Calculated properties

Ba6Sr2NiRh (Fm-3m)
functional: r2SCAN meta-GGA
electric field gradient Vzz at Ba: -5.66 ×10²¹ V/m²
EFG asymmetry parameter η at the Ba site: 0.00
absolute value of the nuclear quadrupole coupling constant of barium: 32.3 MHz
highest NQR transition frequency for Ba: 16.2 MHz
electric field gradient Vzz at Sr: 0.00 ×10²¹ V/m²
electric field gradient Vzz at Ni: 0.00 ×10²¹ V/m²

orthorhombic neodymium ultraphosphate
functional: r2SCAN shifted to the HSE06 gap
remark: 4f levels left out
direct absorption onset at α = 1 μm⁻¹: 8.12 eV
calculated absorption threshold measured from the band-gap energy: 0.62 eV
direct absorption onset at α = 10 μm⁻¹: 8.59 eV
optical absorption coefficient for vertical transitions at a wavelength of 589 nm: 0.00 per μm
theoretical maximum power conversion efficiency of a 0.5 μm thick solar cell from direct absorption: 0.0 %

orthorhombic ErRuGe (Pnma)
functional: r2SCAN meta-GGA
unscreened Drude plasma energy: 3.06 eV
minimum unscreened ħω_p over polarizations: 2.15 eV
lowest bulk plasmon energy: 17.48 eV
total solar absorptance of an opaque surface: 49 %
T_lum (film thickness 10 nm): 28 %
hyperbolic bandwidth: 0.00 eV

orthorhombic Cu₃O₂(SeO₄) (Cmc2₁)
functional: r2SCAN meta-GGA
magnetization: 0.099 T
spin polarization at EF: -100 %

MgY on AlN(10-10)
functional: r2SCAN with HSE06 band edges
remark: this method failed its lab check
φBn: 2.35 eV
φBp: 3.26 eV

cubic Nb₄Ni₂N (Fd3̄m), dilute Y impurity
functional: r2SCAN meta-GGA
remark: it replaces Nb
ΔH_sol at saturation: 1.19 eV
change in volume on solute incorporation: 7.3 Å³ per solute atom

monoclinic AuGaSe₂ (Cc)
functional: r2SCAN+rVV10
remark: without LO-TO splitting
highest-frequency Γ mode without LO–TO splitting: 271 cm-1

B2AsN (P-4m2), at 8 GPa
functional: DFT-LDA
volume per atom: 9.0 Å³/atom